First-principles data

## Al₀.₃₇La₀.₃₃Hf₀.₃O₀.₇₁N₀.₆₃ glass
r²SCAN results
remark: a learned potential made the glass
static dielectric constant: 19.6

## ordered ZnSe₀.₅S₀.₅ (R3m)
r²SCAN results
field gradient Vzz (Se): 2.71 ×10²¹ V/m²
field gradient's asymmetry (Se): 0.00
field gradient Vzz (S): -1.08 ×10²¹ V/m²
field gradient's asymmetry (S): 0.00
quadrupole coupling size (S): 1.81 MHz
highest NQR line (S): 0.904 MHz

## ordered Mg₀.₅Cd₀.₅O (I4̄2d), neutral magnesium vacancy (V_Mg), 32-site supercell
r²SCAN results
net spin moment of the cell: 2 μB
largest spin moment on one atom: 0.452 μB

## La2PdIn8 (P4/mmm)
r²SCAN results
shear modulus: 32.0 GPa
Young's modulus: 81.7 GPa
Poisson ratio: 0.28
density: 7.70 g/cm³
hydrostatic bulk modulus: 61.4 GPa
universal anisotropy index: 0.03

## ZnNiP₄O₁₂ (C2/c)
r²SCAN+U shifted to the HSE06 gap results
refractive index at 589 nm (nearly perpendicular to the bc plane): 1.64
refractive index at 589 nm (along b): 1.65
refractive index at 589 nm (at 8° from c): 1.66

## Cd2(SO4)(OH)2 (C2/c), Li on Cd's site, in the growth that favours it most
r²SCAN with HSE06 band edges results
remark: further charges may be stable
formation energy with Fermi level in mid gap: 1.19 eV

## Ba₅In₂Al₂IrO₁₃Cl (P6₃/mmc)
r²SCAN results
quadrupole coupling size (Al): 5.64 MHz
highest NQR line (Al): 1.69 MHz
field gradient Vzz (Cl): 0.57 ×10²¹ V/m²
field gradient's asymmetry (Cl): 0.00
quadrupole coupling size (Cl): 1.13 MHz
highest NQR line (Cl): 0.564 MHz

## Y2AsS (R-3m)
r²SCAN results
unscreened plasma energy of free electrons: 5.00 eV
least unscreened plasma energy over polarisations: 4.87 eV
lowest plasmon: 1.75 eV
width of clear window above plasmon: 0.26 eV
sunlight absorbed by an opaque piece: 49 %
daylight through a 10 nm film: 76 %

## Cr-Ni-Rh compound Cr₂Ni₅Rh (Immm)
r²SCAN results
states at the Fermi level per eV per atom of its element (Cr 3d): 1.08
states at the Fermi level per eV per atom of its element (Ni 3d): 1.08
states at the Fermi level per eV per atom of its element (Rh 4d): 1.03

## WCoNiRu (Pmmm)
r²SCAN results
states at the Fermi level per eV per atom of its element (W 5d): 0.45
states at the Fermi level per eV per atom of its element (Co 3d): 0.52
states at the Fermi level per eV per atom of its element (Ni 3d): 0.39
states at the Fermi level per eV per atom of its element (Ru 4d): 0.44

## LaAuSn (F-43m)
r²SCAN results
largest shear thickness coupling k2: 1.9 %
largest clamped film e31f: 0.46 C/m²
largest harvesting figure: 0.91 GPa

## C10H20N4O3 (P-1)
r²SCAN+rVV10 results
electrons per atom (filled shells, C 2p): 2.6
band centre from the valence band top (filled shells, C 2p): -5.80 eV
electrons per atom (filled shells, H 1s): 0.6
band centre from the valence band top (filled shells, H 1s): -5.79 eV
electrons per atom (filled shells, O 2p): 4.5
band centre from the valence band top (filled shells, O 2p): -4.72 eV

## WIr8 (I4/mmm)
r²SCAN results
unscreened plasma energy of free electrons: 5.83 eV
least unscreened plasma energy over polarisations: 5.60 eV
lowest plasmon: 13.99 eV
plasmonic quality −ε1/ε2 at 633 nm: 0.15
sunlight absorbed by an opaque piece: 26 %
daylight through a 10 nm film: 8 %

## BiIn₂Te₄ (bismuth indium telluride) (P4/nnc)
HSE results
electronic permittivity: 10.2
refractive index: 3.19
birefringence: 0.113
reflectance below the gap: 0.273
electronic polarisability: 45.4 Å³ per formula unit

## Zr-Ni-Bi compound ZrNiBi (Cmcm), two-dimensional (2D) nanosheet, N = 2 layers
HSE06+D3(BJ) results
work function: 4.26 eV

## USbAsO6, sheet, +3% biaxial strain in its plane
MGGAC results
remark: doubtful
electron affinity: 4.97 eV

## Sr₂ZnSbN (P2₁/m), evaluated at temperature T = 300 K
r²SCAN+rVV10 results
lattice thermal conductivity: 3.1 W/(m K)
isotopically pure lattice thermal conductivity: 3.1 W/(m K)
lattice thermal conductivity in 100 nm grains: 2.2 W/(m K)
lattice thermal diffusivity: 2.0 mm²/s
isochoric heat capacity: 1.55 MJ/(m³ K)
heat capacity weighted anharmonic linewidth percent of frequency: 2.0

## Mn3AuN (P-4m2), -1.5% biaxial strain in the (110) plane
r²SCAN results
volume: 12.9 Å³ per atom

## kesterite Ag₂ZnSiSe₄, selenium vacancy (V_Se)
DD-RSH-CAM results
transition level above valence band (+2/0): 0.89 eV
transition level below conduction band (+2/0): 1.58 eV

## SnF₃ (tin fluoride) (Fm3̄m)
r²SCAN results
elastic constant (C11): 127 GPa
elastic constant (C12): 18.6 GPa
elastic constant (C44): 4.2 GPa

## VFeIr2 (P4/mmm)
r²SCAN + SOC results
orbital moments (spins along c, Fe): 0.064 μB

## PtS₆Cl₂ (P1̄)
r²SCAN+rVV10 results
mean electron effective mass: 1.20 electron masses

## zinc blende InP, interstitial hafnium diffusion, charge state +2
RPA+ on r²SCAN's orbitals results
migration barrier (in all three dimensions): 1.27 eV

## Y2CuPdO6 (P21/c)
r²SCAN + SOC results
orbital moments (spins along [0.64 0 1], Cu): 0.010 μB
orbital moments (spins along [0.64 0 1], Pd): 0.000 μB
orbital moments (spins along b, Cu): 0.056 μB
orbital moments (spins along b, Pd): 0.003 μB

## Na₂C₂O₄ (P2₁/c), evaluated at temperature T = 300 K
r²SCAN results
frequency below which heat is carried (90%): 145 cm-1

## Mg₂SiGeSb₄ (I4̄)
AM05 results
remark: doubtful
static dielectric constant: 16.7

## Hf₂TiPtN (hafnium titanium platinum nitride) (P4/mmm)
r²SCAN results
unscreened plasma energy of free electrons: 3.23 eV
lowest plasmon: 13.49 eV
sunlight absorbed by an opaque piece: 48 %
daylight through a 10 nm film: 27 %
width of hyperbolic range: 0.00 eV
mean interband ε2 from 800 to 2500 nm: 25

## stibnite Sb₂S₃ (Pnma), substitutional tin impurity at the antimony site (Sn_Sb), 4c site at fractional coordinates (0.35, 0.25, 0.97), growth optimized for forming this defect
r²SCAN+rVV10 with HSE06 band edges results
remark: further charges may be stable
formation energy with Fermi level in mid gap: 0.33 eV

## benitoite-type KMgP₃O₉, potassium vacancy (V_K)
r²SCAN with HSE06 band edges results
remark: further charges may be stable
emission width at 300 K (electron capture at charge 0): 0.88 eV

## Ba₂Si (barium silicide) (Pnma), barium vacancy (V_Ba), 4c site at fractional coordinates (0.02, 0.25, 0.17), growth optimized for forming this defect
r²SCAN with HSE06 band edges results
remark: further charges may be stable
formation energy with Fermi level in mid gap: 1.65 eV

## LaZnAsSe (R3̄m)
r²SCAN+rVV10 results
mean on site force constant (La): 125 N/m
mean on site force constant (Zn): 64 N/m
mean on site force constant (As): 105 N/m
mean on site force constant (Se): 93 N/m

## Y₃VO₆ (yttrium vanadium oxide) (R3̄)
r²SCAN+U results
shear modulus: 25.7 GPa
Young's modulus: 73.2 GPa
Poisson ratio: 0.42
density: 5.05 g/cm³
hydrostatic bulk modulus: 158 GPa
universal anisotropy index: 21